compound	symmetry	case	method	calculated band gap [eV]	experimental value
Tl3POS3	P63, No. 173	-	hybrid DFT (HSE06)	2.52	-
ZrS2	P63mc, No. 186	+1% [11-20] uniaxial strain	MGGAC	1.69	unstrained ZrS2 (phase not stated): band gap 1.7 eV (bulk)